At the r2SCAN, harmonic, at constant volume level, orthorhombic HNaO (Pbcm, #57) shows a constant-volume heat capacity at 298 K (r2SCAN, harmonic approximation) of 52.2 J/(mol K). In experiments on HNaO (Cmcm), the heat capacity is 59.54 J/(mol K) (298 K).
According to PBEsol, harmonic, at constant volume, monoclinic B₂CsNbO₆ (Cm, #8) (element: Cs) has a constant-volume heat capacity at 298 K (PBEsol, harmonic approximation) of 164 J/(mol K).
According to PBEsol, harmonic, tetragonal Li₄O₅Tc (I4/m, #87) has a top-to-bottom frequency ratio of the lowest-lying gap in the PBEsol phonon spectrum (1 when there is no gap) of 1.07, an E_ZPE from PBEsol phonons of 71.0 meV/atom and a phonon entropy at 298 K calculated with the PBEsol functional of 157 J/(mol K).
At the PET-OMAD-S (machine-learned potential) level, tetragonal AlAs₃Ga₂ (I-4m2, #119) shows a frequency of the lowest Γ-point optical mode (negative values denote imaginary frequencies) of 69.70 cm^-1, a directionally averaged linear coefficient of thermal expansion (CTE) at 300 K of 5.460 ppm/K, a mean Gruneisen parameter ⟨γ⟩ (300 K) of 0.634, a Cp at 300 K of 138.18 J/(mol K) and a standard entropy at 298.15 K of 192.06 J/(mol K).